First-principles data

Compound  Space group  System  Method  Remark  Result
CoAl(110)/baddeleyite-structured ZrO$_{2}$($\bar{1}$11) stack  -  -  r2SCAN+rVV10  this method failed a lab check: a work of adhesion's change between two substrates  interface separation energy 1.20 J m⁻²; metal–substrate work of adhesion W$_{a}$ (not exceeding 2σ_metal) 1.20 J m⁻²; contact angle 123 degrees
orthorhombic Ta$_{3}$WCo$_{2}$  No. 42  -  DFT-LDA  -  density of states within about 0.2 eV of the Fermi energy 0.847 states/eV per atom
monoclinic C$_{8}$H$_{6}$Br$_{2}$CuN$_{2}$  No. 12  -  r2SCAN+rVV10  -  H 1s electron count per atom (filled states) 0.7; centre of gravity of the occupied H 1s states with respect to the top of the valence band -6.12 eV; Br 4p electron count per atom (filled states) 5.6; centre of gravity of the occupied Br 4p states with respect to the top of the valence band -1.32 eV
orthorhombic Cs$_{2}$Ag$_{2}$ZrS$_{4}$  No. 21  -  r2SCAN+rVV10  -  electron effective mass m$_{e}$* along the a direction 0.49 m0; electron effective mass along the b axis 0.69 m0; effective mass of electrons along the crystallographic c axis 0.70 m0
tetragonal Ru$_{3}$Co$_{4}$Ga  No. 123  -  DFT (PBEsol)  -  calculated band gap 0.0 eV
monoclinic Zn$_{3}$PBr$_{2}$Cl  No. 6  -  r2SCAN with spin–orbit coupling  -  r2SCAN band gap with spin-orbit coupling 2.27 eV
Zr6RuZn  I4/mmm  99Ru Mössbauer spectrum  r2SCAN meta-GGA  -  Ru isomer shift δ (vs. Ru metal) 0.13 mm/s; ruthenium nuclear quadrupole coupling e²Qq -0.13 mm/s; electric field gradient V$_{zz}$ at Ru -1.63 ×10²¹ V/m²; asymmetry parameter η of the Ru EFG tensor 0.00
AgSb5O13  Cmcm  -  HSE06 hybrid DFT  -  calculated band gap 2.1 eV
orthorhombic Cs$_{3}$CuBr$_{5}$  No. 72  -  r2SCAN+rVV10 shifted to the HSE06 gap  -  calculated absorption edge offset above E$_{g}$ 0.08 eV; direct absorption onset at α = 10 μm⁻¹ 2.80 eV; absorption coefficient at 589 nm from direct transitions 6.0 per μm; η$_{max}$ of an ideal 0.5 μm thick solar cell (direct transitions only) 24.4 %
trigonal AgPt$_{2}$Se$_{3}$  No. 164  positive charge carriers (holes)  r2SCAN with spin–orbit coupling  The undoped crystal's own electrons and holes change the coefficient by 10 μV/K or more up to 10¹⁹ per cm³ at 300 K, up to 10²⁰ at 600 K and up to 10²¹ at 900 K, and the second set's often at heavier doping and lower temperature too. Those values, of which some even have their sign reversed, hang on the gap, and on giving electrons and holes the same relaxation time. r2SCAN usually makes a gap too narrow. HSE06 gives these bands a gap of 0.55 eV  thermopower at 900 K for a doping level of 1e+18 cm⁻³ -194 μV K⁻¹; thermopower at 900 K for a doping level of 1e+19 cm⁻³ -190 μV K⁻¹; thermopower at 900 K for a doping level of 1e+20 cm⁻³ -119 μV K⁻¹; thermopower at 900 K for a doping level of 1e+21 cm⁻³ 154 μV K⁻¹
rhombohedral YScSb$_{2}$(10$\bar{1}$4) slab  No. 166  -  r2SCAN+rVV10  -  WF 4.2 eV
CsScGeBr6  P312  -  r2SCAN+rVV10  -  calculated minimum direct band gap 3.02 eV
tetragonal Zr$_{2}$Ni$_{9}$Ge  No. 123  -  r2SCAN meta-GGA  -  small-sphere absorption in water over the 400–700 nm range 11 μm²/μm³; small-sphere absorption in water over the 700–1350 nm range 2.4 μm²/μm³
cubic Y$_{3}$Pd$_{20}$P$_{6}$(100) slab  No. 225  a half-occupied layer of Pd termination above YPd$_{4}$P$_{4}$  r2SCAN meta-GGA  -  WF 4.2 eV
perovskite gadolinium scandate  -  O(1s) photoemission peak, reference: IrO2, in space group 136  r2SCAN meta-GGA  -  binding energy relative to the valence band maximum 527.42 eV; core-level shift -2.58 eV; initial-state BE shift -4.02 eV; core-level shift due to final-state effects 1.44 eV
P-3m1 SnSe2(0001) on P63/mmc BN(0001)  -  -  r2SCAN+rVV10 with HSE06 band edges  -  ΔE$_{v}$ (SnSe$_{2}$ relative to BN) 0.402 eV; ΔE$_{c}$ (SnSe$_{2}$ relative to BN) -3.85 eV
Sn6Se5  C2/m  -  MACE-MPA-0 (machine-learned potential)  without LO-TO splitting  top zone-centre optical mode 150 cm-1
orthorhombic Fe$_{4}$Ni$_{5}$Zn(110) slab  No. 47  -  r2SCAN meta-GGA  -  H$_{2}$S adsorption energy ΔE$_{ads}$ in the molecular state from r2SCAN -0.72 eV
cubic Ba$_{12}$MgAg$_{6}$  No. 204  -  r2SCAN meta-GGA  -  magnetic polarization J 0.029 T; spin polarisation at the Fermi level 3 %
tetragonal Ru$_{2}$Ni$_{2}$Cu$_{2}$AlGa  No. 99  -  DFT-LDA  doubtful: it includes the strain energy of another functional's geometry  ΔE$_{f}$ -0.1 eV per atom
tetragonal BiZrSi$_{2}$O$_{8}$  No. 119  -  r2SCAN meta-GGA  -  Bader partial charge averaged over Bi sites 2.39 e; Bader partial charge averaged over Zr sites 2.77 e; Bader partial charge averaged over Si sites 3.31 e; Bader partial charge averaged over O sites -1.47 e
B2 PdAl  Pm-3m  +1% uniaxial strain along [111], other dimensions held  MACE-MPA-0 (machine-learned potential)  -  strain energy E$_{s}$ 1.072 meV/atom; uniaxial stress (tension positive) 2.347 GPa
triclinic Zn$_{2}$Cd$_{3}$HgO$_{6}$  No. 1  -  r2SCAN meta-GGA  -  ΔE$_{f}$ -1.2 eV per atom
triclinic C$_{11}$H$_{12}$BrClN$_{2}$O$_{2}$  No. 2  -  r2SCAN+rVV10  -  nearest-neighbour bond length d(C–Br) 1.90 Å; nearest-neighbour bond length d(H–Cl) 2.16 Å